DFT results

1. AgPdCaSi2, (100)-oriented slab, approximately 10 Å thick, with Au on the outermost Ag sites: DFT-PBEsol workfunction 4.24 eV
2. TaNbC2 (R-3m), (10-11) surface, ending in C over Ta: DFT-r2SCAN workfunction 5.01 eV
3. orthorhombic CoFe3 (101) surface (No. 71), outermost layer Fe, subsurface Co: DFT-r2SCAN workfunction 3.74 eV
4. tetragonal InPd5As (001) surface (No. 123), outermost layer As, subsurface 2 Pd: DFT-r2SCAN workfunction 4.99 eV
5. cubic PtLa (110) surface (No. 225), 12.6-Å-thick slab: vdW-DF-cx workfunction 3.35 eV
6. Zn2PdMg4, (0001)-oriented slab, thickness ≈ 7 Å, indices referred to the ordered cell: optB88-vdW workfunction 3.57 eV
7. tetragonal FeTa2B2 (100) surface (No. 127), outermost layer B, subsurface Ta: DFT-r2SCAN workfunction 4.23 eV
8. BaZn2InSn, (100) film, about 9 Å thick (on the ordered crystal's own axes), with Ag for the outermost In: DFT-HSE06 workfunction 3.20 eV
9. orthorhombic Fe2Ba2N3 (110) surface (No. 64), outermost layer Ba, subsurface Fe: DFT-r2SCAN workfunction 2.35 eV
10. CaPd2Ge2 (I4/mmm), (101) surface, ending in Pd over Ge: DFT-r2SCAN workfunction 4.80 eV
11. orthorhombic Ru2LaGeN (100) surface (No. 63), 5.9-Å-thick slab: DFT-PBEsol workfunction 3.96 eV
12. orthorhombic RhMnP (010) surface (No. 62), 5.4-Å-thick slab: DFT-HSE06 workfunction 4.42 eV
13. tetragonal Mg4CuO5 (001) surface (No. 139), outermost layer CuO, subsurface MgO: DFT-r2SCAN workfunction 5.31 eV
14. rhombohedral Zr3N2 (0001) surface (No. 167), 7.8-Å-thick slab: optB88-vdW workfunction 4.13 eV
15. Ni2CoSe4 (C2/m), (001) surface, ending in half a plane of Ni over Se: DFT-r2SCAN workfunction 5.26 eV
16. monoclinic La5B2N6 (010) surface (No. 12): DFT-r2SCAN workfunction 2.54 eV
17. LiRuO2 (Pnnm), (100) surface, ending in O over LiRu: DFT-r2SCAN workfunction 5.13 eV
18. orthorhombic Ti2Si (010) surface (No. 71): DFT-r2SCAN workfunction 4.65 eV
19. half-Heusler NiScSb (111) surface (No. 216), outermost layer Sb, subsurface Ni: DFT-r2SCAN workfunction 4.97 eV
20. cubic SnCuRhHf (100) surface (No. 216), outermost layer RhCu, subsurface HfSn: DFT-r2SCAN workfunction 4.50 eV
21. trigonal Zn2Cu2Eu3P4 (10-10) surface (No. 164), outermost layer a half layer of Eu, subsurface CuZnP2: DFT-r2SCAN workfunction 1.92 eV
22. hexagonal Mg6YLa2 (0001) surface (No. 191), outermost layer 6 Mg, subsurface La2Y: DFT-r2SCAN workfunction 3.76 eV
23. orthorhombic Y3CTe (110) surface (No. 63), 14.6-Å-thick slab: r2SCAN+SOC workfunction 2.96 eV
24. monoclinic Ir3Co (001) surface (No. 12), outermost layer Co, subsurface Ir: DFT-r2SCAN workfunction 4.44 eV
25. cubic FeMnTiSi (210) surface (No. 216): DFT-r2SCAN workfunction 4.06 eV
26. MoIr3 (P63/mmc), (0001) surface: DFT-r2SCAN workfunction 5.37 eV
27. Sc2CoGa (Fm-3m), (331) surface: DFT-r2SCAN workfunction 3.75 eV
28. hexagonal titanium monoarsenide (10-12) surface (No. 194): DFT-PBEsol workfunction 3.64 eV
29. orthorhombic Sc5As4Se (011) surface (No. 71), outermost layer a half layer of Se, subsurface Sc: DFT-r2SCAN workfunction 3.80 eV
30. MoSi2-type Hf2Cu (I4/mmm), (001) surface, ending in half a plane of Cu over Hf: DFT-r2SCAN workfunction 4.37 eV
31. B20-type manganese monogermanide (210) surface: DFT-PBEsol workfunction 4.65 eV
32. tetragonal Zr5Si3 (112) surface (No. 140): DFT-r2SCAN workfunction 3.81 eV